Computed values

SevenNet-0 (machine-learned potential) gives cubic rubidium hexafluorosilicate in #225 a cell volume (36 atoms) of 635.8 Å³.

GFN1-xTB (tight binding) gives cubic Si3C5 in #215 a cell volume of 77.22 Å³, a number of formula units Z of 1 and a volume per atom of 9.653 Å³.

DFT-PBEsol gives B2 NiMn in Pm-3m a cell volume of 23.64 Å³ and a number of atoms in the cell of 2.

DFT-r2SCAN gives rhombohedral Cs2SrTaO3F3 in #160 a cell volume (hexagonal axes, Z = 3) of 543.9 Å³.

DFT (LDA) gives Ti6CN5 in P-3m1 a cell volume of 110.7 Å³ and a number of atoms in the cell of 12.

PET-OMat-S (machine-learned potential) gives orthorhombic MoCoGe in #62 a cell volume of 161.6 Å³ and a number of atoms in the cell of 12.

DFT-PBE gives orthorhombic NiPdSi in #38 a cell volume of 235.8 Å³, a number of atoms in the cell of 18 and a volume per atom of 13.10 Å³.

DFT (LDA) gives orthorhombic AlGa2NAs2 in #44 a cell volume of 211.7 Å³, a number of formula units Z of 2 and a volume per atom of 17.64 Å³.

WC gives Na2CdCl2Br2 in I4/mmm a cell volume of 406.3 Å³, a number of atoms in the cell of 14 and a volume per atom of 29.02 Å³.

DFT-PBEsol gives GeSi7 in R3 a cell volume (hexagonal axes) of 438.9 Å³ and a number of atoms in the cell of 24.

DFT-PBE predicts that orthorhombic CsCdAuS2 in #67 has a cell volume of 604.2 Å³ and a number of atoms in the cell of 20.

r2SCAN+rVV10 predicts that LuH2I in R-3m has a cell volume (hexagonal axes) of 401.3 Å³ and a number of atoms in the cell of 24.

DFT (LDA) predicts that HfZrAl in P63/mmc has a cell volume (6 atoms) of 114.9 Å³.

DFT-PBE predicts that tetragonal ZrVAs in #139 has a cell volume of 201.4 Å³ and a number of atoms in the cell of 12.

DFT-PBEsol gives trigonal Mn3PtAu2Sb3 in #156 a cell volume of 185.9 Å³ and a number of formula units Z of 1.

PET-OMat-S (machine-learned potential) gives BeCdGe2Bi4 in I-4 a cell volume (16 atoms) of 522.8 Å³ and a volume per atom of 32.68 Å³.

WC predicts that orthorhombic Cs2TaNbO6 in #25 has a cell volume of 175.5 Å³, a number of formula units Z of 1 and a volume per atom of 17.55 Å³.

DFT-r2SCAN gives rhombohedral CsTh3Sb4 in #166 a cell volume (hexagonal axes) of 899.0 Å³ and a number of atoms in the cell of 24.

DFT-HSE06 predicts that monoclinic Sc2CrN3 in #12 (remark: doubtful: the cell isn't fully relaxed) has a cell volume (12 atoms) of 126.2 Å³ and a volume per atom of 10.51 Å³.

r2SCAN+rVV10 gives orthorhombic CsZnI3 in #36 a cell volume (20 atoms) of 839.2 Å³.

DFT-r2SCAN gives rhombohedral CuBiCl4 in #166 a cell volume (hexagonal axes) of 432.1 Å³ and a number of formula units Z of 3.

DFT-r2SCAN predicts that monoclinic BaTiSiO5 in #9 has a cell volume (Z = 4) of 417.6 Å³.

DFT-r2SCAN predicts that rhombohedral Li2YScSe2S2 in #166 has a cell volume (hexagonal axes) of 492.5 Å³ and a number of atoms in the cell of 24.

DFT-r2SCAN predicts that monoclinic AgP2O6 in #14 has a cell volume (18 atoms) of 254.3 Å³.

DFT-PBEsol predicts that hexagonal barium oxide in #194 has a cell volume of 96.48 Å³ and a number of atoms in the cell of 4.

DFT-r2SCAN gives tetragonal V4Zn in #139 a cell volume of 138.1 Å³, a number of atoms in the cell of 10 and a volume per atom of 13.81 Å³.

DFT-r2SCAN gives InGa5P6 in P3m1 a cell volume of 253.6 Å³, a number of formula units Z of 1 and a volume per atom of 21.13 Å³.

DFT-r2SCAN predicts that rhombohedral SbRhF6 in #148 has a cell volume (hexagonal axes, Z = 3) of 350.2 Å³.

MACE-MPA-0 (machine-learned potential) gives orthorhombic CaMgOS in #47 a cell volume of 73.41 Å³, a number of formula units Z of 1 and a volume per atom of 18.35 Å³.

DFT-PBE gives orthorhombic CdMg3STe3 in #25 a cell volume (8 atoms) of 252.5 Å³ and a volume per atom of 31.56 Å³.

HSEsol gives rock-salt lanthanum phosphide in #225 a cell volume of 217.1 Å³ and a number of atoms in the cell of 8.

DFT-r2SCAN gives full-Heusler Ru2TiSn a cell volume (16 atoms) of 244.3 Å³ and a volume per atom of 15.27 Å³.